Computed values

- Ag₂Cu₂O₃ (space group I4₁/amd, #141): Boltzmann equation in r2SCAN+U (remark: without scattering by spins) κL,max/κL,min at 300 K from the r²SCAN+U phonon BTE 1.31, r2SCAN+U BTE phonon thermal conductivity κph in the direction of poorest heat conduction at 300 K 4.92 W/mK, average lattice thermal conductivity at 300 K (r2SCAN+U) 5.93 W/mK